DFT results

Rb3KIn4Sb4H4 (R3m)
functional: PET-OMat-S (machine-learned potential)
volume of the unit cell (hexagonal axes, 48 atoms): 1504 Å³
volume per atom: 31.33 Å³

Al
functional: r2SCAN meta-GGA
conventional cell volume: 63.64 Å³
number of atoms in the cell: 4
volume per atom: 15.91 Å³

YCoNiB2 (I-4m2)
functional: SevenNet-0 (machine-learned potential)
unit-cell volume: 119.6 Å³
number of formula units Z: 2

Cr2 Ni1 Te4 (C2/m, no. 12)
functional: MACE-MPA-0 (machine-learned potential)
volume of the unit cell: 321.8 Å³
number of formula units Z: 2

L12 TaRh3 (Pm-3m, no. 221)
functional: vdW-DF-cx
cell volume (4 atoms): 57.52 Å³

Sc2Au (P-62m)
functional: r2SCAN meta-GGA
cell volume V (9 atoms): 194.1 Å³

half-Heusler MgAuSn
functional: DFT-LDA
volume of the conventional unit cell (12 atoms): 256.4 Å³

Bi2 Cl2 S1 Te1 (P3m1, no. 156)
functional: r2SCAN+D3(BJ)
unit cell volume: 183.3 Å³
number of formula units Z: 1

Cr2 W5 (C2/m, no. 12)
functional: SevenNet-l3i5 (machine-learned potential)
unit cell volume (14 atoms): 209.7 Å³
volume per atom: 14.98 Å³

SrCu4O3 (Pmmm)
functional: r2SCAN meta-GGA
unit cell volume (24 atoms): 303.4 Å³
volume per atom: 12.64 Å³

ZnSiN2 (I-42d)
functional: SevenNet-0 (machine-learned potential)
volume of the conventional unit cell: 168.7 Å³
number of atoms in the cell: 16

Br3 Cl1 Mg1 Rb2 (Immm, no. 71)
functional: PET-OMAD-S (machine-learned potential)
conventional cell volume (Z = 2): 444.4 Å³

seligmannite (PbCuAsS3)
functional: r2SCAN+rVV10
cell volume V: 540.0 Å³
number of formula units Z: 4

Au (Fm-3m)
functional: GGA-PBEsol
cell volume V: 68.01 Å³
number of atoms in the cell: 4

F1 Li2 O2 V1 (Cmcm, no. 63)
functional: r2SCAN+U
conventional cell volume: 206.6 Å³
number of atoms in the cell: 24

tetragonal PdO
functional: r2SCAN meta-GGA
unit cell volume (4 atoms): 50.03 Å³
volume per atom: 12.51 Å³

Cd1 Mn1 O4 Pb2 (P4/mmm, no. 123)
functional: GGA-PBE
unit cell volume: 132.1 Å³
number of formula units Z: 1

B5 N4 P1 (Imm2, no. 44)
functional: PET-OMat-S (machine-learned potential)
unit cell volume: 139.0 Å³
number of formula units Z: 2

Co4 Mg1 Zr1 (F-43m, no. 216)
functional: r2SCAN meta-GGA
unit-cell volume: 323.9 Å³
number of formula units Z: 4

O4 Sn3 Zn1 (Amm2, no. 38)
functional: MACE-MPA-0+D3(BJ) (machine-learned potential)
cell volume: 287.7 Å³
number of formula units Z: 2

KSbHf2O6 (I-42m)
functional: MACE-MPA-0 (machine-learned potential)
unit cell volume (20 atoms): 272.6 Å³

Mn1 N2 Ti1 (Pnma, no. 62)
functional: r2SCAN meta-GGA
cell volume V: 177.4 Å³
number of atoms in the cell: 16
volume per atom: 11.09 Å³

Fe6Co (R-3m)
functional: MEAM (force field)
unit cell volume (hexagonal axes, Z = 3): 245.0 Å³

MgCd5S4TeSe (Cm)
functional: WC
conventional cell volume: 629.7 Å³
number of atoms in the cell: 24

Cr5 Li2 O16 P4 (P-1, no. 2)
functional: r2SCAN+U
cell volume (Z = 1): 324.5 Å³
volume per atom: 12.02 Å³

I6 V1 Zr1 (P-31m, no. 162)
functional: DFT-LDA
remark: not the ground state
volume of the unit cell (8 atoms): 268.0 Å³

W2Mo (Fmmm)
functional: r2SCAN meta-GGA
cell volume V (12 atoms): 190.5 Å³

CuSO4 (F-43m)
functional: SevenNet-0 (machine-learned potential)
unit cell volume (24 atoms): 479.0 Å³
volume per atom: 19.96 Å³

Bi2ZrSnS6 (Cm)
functional: r2SCAN+rVV10
conventional cell volume (Z = 4): 1035 Å³

Al9 Ca2 La1 (R-3m, no. 166)
functional: r2SCAN meta-GGA
unit cell volume (hexagonal axes): 737.3 Å³
number of atoms in the cell: 36
volume per atom: 20.48 Å³

In1 Sc3 Se4 (Pm, no. 6)
functional: r2SCAN+rVV10
unit cell volume (16 atoms): 385.1 Å³

F1 Fr1 O2 Se1 (P21/m, no. 11)
functional: r2SCAN meta-GGA
volume of the conventional unit cell: 241.9 Å³
number of formula units Z: 2